Calculated properties

According to DFT (r2SCAN), Ca<sub>4</sub>Nb<sub>2</sub>O<sub>9</sub> [P2<sub>1</sub>/c] has an enthalpy of formation of -3.24 eV per atom. At the DFT (r2SCAN) level, ordered TiGa<sub>0.5</sub>Al<sub>1.5</sub> [Cmmm] shows an Al–Al nearest-neighbor distance of 2.67 angstrom, a closest Ti–Ga contact distance of 2.70 angstrom and a closest Ti–Al contact distance of 2.74 angstrom. At the DFT-PBEsol level, Bi4As3Se [Pm] shows a Θ<sub>D</sub> (elastic) of 146.7 K. At the r2SCAN+rVV10 level, C<sub>3</sub>H<sub>10</sub>CaCl<sub>2</sub>N<sub>2</sub>O<sub>4</sub> [P-1] shows a mean net atomic charge of Ca from Bader analysis of 1.66 e, a mean net atomic charge of C from Bader analysis of 1.02 e, a mean net atomic charge of O from Bader analysis of -1.29 e, a mean net atomic charge of N from Bader analysis of -1.32 e, a mean net atomic charge of H from Bader analysis of 0.46 e and a mean net atomic charge of Cl from Bader analysis of -0.77 e. According to DFT (r2SCAN), CsCuCdF6 [Imma] has a DOS effective mass m<sub>d</sub>* of the conduction band of 8.4 m0, an effective density of states in the conduction band at 300 K of 6.1e+20 cm⁻³, a gap to the next-higher conduction band in the same spin channel of 0.38 eV, a hole eff. mass of 2.3 m0, a hole DOS mass m<sub>dh</sub> of 4.7 m0 and a valence band effective density of states N<sub>v</sub> at 300 K of 2.6e+20 cm⁻³. At the DFT (r2SCAN) level, BaAlGaSe<sub>4</sub> [Ama2] (ε_[001] = -3%, uniaxial) shows a mean atomic volume of 28.9 Å^3/atom. According to DFT (r2SCAN), NiInNbS<sub>3</sub> [Cmcm] has a shear modulus G of 28.7 GPa, a Young modulus of 71.6 GPa, a negative ratio of transverse to axial strain of 0.25, a density of 5.39 g cm⁻³, a bulk modulus of 40.5 GPa and a universal anisotropy of 3.5. At the DFT (r2SCAN) level, ZrCoSn [P-62m] shows a bare plasma frequency ω<sub>pl</sub> of 1.77 eV, a √⟨v_F²⟩ of 3.16 ×10⁵ m/s, a ρλ of 51.6 ×10⁻¹⁶ Ω m², a smallest intraband plasma frequency of 0.87 eV, a plasma frequency along the direction where it is highest of 2.81 eV and a figure of merit ρλ along the optimal transport axis of 20.7 ×10⁻¹⁶ Ω m². At the r2SCAN+rVV10 with HSE06 band edges level, an O vacancy in BiAuO<sub>3</sub> [Pnma] (crystallographic site 8d, x/a = 0.12, y/b = 0.55, z/c = 0.69) (remark: further charges may be stable) shows a no. of unpaired e⁻ (charge +1) of 1 and a no. of unpaired e⁻ (charge 0) of 0.00. At the DFT (r2SCAN) level, V2WMn [F-43m] shows a mean atoms-in-molecules (AIM) basin volume for V of 10.7 Å³, a mean atoms-in-molecules (AIM) basin volume for W of 18.7 Å³ and a mean atoms-in-molecules (AIM) basin volume for Mn of 13.1 Å³. At the SevenNet-0 (machine-learned potential) level, GdScO<sub>2</sub> [R-3m] (12 GPa) (remark: without LO-TO splitting) shows a highest phonon wavenumber at q = 0 (without LO–TO splitting) of 675 cm-1. At the DFT (r2SCAN) level, SrCaTi<sub>2</sub>N<sub>4</sub> [P4mm] (remark: signs depend on the cell's orientation) shows an electronic contribution to the Pockels coefficient r<sub>51</sub> of -0.31 pm/V, an electronic contribution to the Pockels coefficient r<sub>13</sub> of -0.28 pm/V and an electronic contribution to the Pockels coefficient r<sub>33</sub> of -0.07 pm/V. According to DFT (r2SCAN), Co<sub>2</sub>Rh<sub>3</sub>Pt<sub>3</sub> [Pmmm] has a saturation magnetization of 0.70 T and a DOS spin polarization at E<sub>F</sub> of -19 %. According to r2SCAN+rVV10, a B2 VTc(100)/cubic PtP<sub>2</sub>(100) stack has a shortest distance across the interface of 2.32 angstrom and an interface dipole (ID) of -1.25 eV. According to PBEsol+DMFT, Hf<sub>2</sub>Ti<sub>2</sub>O [P4/mmm] (ε_[110] = +1%, uniaxial) has a theoretical VBM–CBM gap of 0.00 eV. According to DFT (r2SCAN), BaMgIn [C2/m] has a bare intraband plasma frequency ħω_p of 2.91 eV, a smallest principal value of unscreened ħω_p of 2.35 eV, a lowest volume plasmon energy E<sub>p</sub> of 9.60 eV, a Q<sub>LSP</sub> (−ε′/ε″) at 633 nm of 0.08, a solar absorptivity of the opaque material of 45 % and a luminous transmittance of a 10 nm thick film of 26 %. At the r2SCAN+rVV10 and r2SCAN level, LaY<sub>2</sub>ScSe<sub>6</sub> [R3] shows a 11 component of the elastic stiffness tensor in Voigt notation of 92.5 GPa, a 12 component of the elastic stiffness tensor in Voigt notation of 56.5 GPa, a 13 component of the elastic stiffness tensor in Voigt notation of 46.9 GPa, a 33 component of the elastic stiffness tensor in Voigt notation of 80.8 GPa, a 44 component of the elastic stiffness tensor in Voigt notation of 26.0 GPa and a 14 component of the elastic stiffness tensor in Voigt notation of -3.3 GPa. According to r2SCAN+rVV10, BPTeSe<sub>3</sub> [P1] has a density of 4.22 g cm⁻³, a ΔE vs. competing phases of 174 meV/atom and a cohesive energy (E<sub>coh</sub>) of 3.41 eV per atom. According to r2SCAN+rVV10, amorphous Sb43Ge24Se26Te7 (remark: a learned potential made the glass) has a density of 5.547 g cm⁻³, a Young modulus of 31.048 GPa, an average coordination number of 3.010, an average distance between bonded atoms of 2.687 angstrom and a formation energy per atom (E<sub>form</sub>) of -0.007 eV per atom. At the DFT (r2SCAN) level, Zr<sub>3</sub>Zn<sub>4</sub>In<sub>2</sub> [C2/m] shows an optical reflectivity R at 450 nm of 41 %, an optical reflectivity R at 550 nm of 46 %, an optical reflectivity R at 633 nm of 50 % and an optical reflectivity R at 650 nm of 50 %. According to r2SCAN with the coupling to phonons, Tb<sub>2</sub>SeS [R-3m] has an electronic specific heat coefficient γ calculated with r2SCAN of 4.05 mJ/(mol K²). According to DFT (r2SCAN), Ti<sub>3</sub>Ge [I-4] (remark: without LO-TO splitting) has a highest phonon wavenumber at q = 0 (without LO–TO splitting) of 309 cm-1. According to MGGAC, TmAgSe<sub>2</sub> [P-42<sub>1</sub>m] has a magnetization M of 0.50 μ_B/atom. At the DFT (r2SCAN) level, MgV2Pt9 [P4/mmm] shows an electric field gradient (EFG) V<sub>zz</sub> at magnesium nuclei of 0.26 ×10²¹ V/m², an asymmetry parameter η of the Mg EFG tensor of 0.00, a magnitude of e²qQ/h at the Mg site of 1.24 MHz, a highest NQR transition frequency for Mg of 0.371 MHz, an electric field gradient (EFG) V<sub>zz</sub> at vanadium nuclei of -2.89 ×10²¹ V/m² and an asymmetry parameter η of the V EFG tensor of 0.00.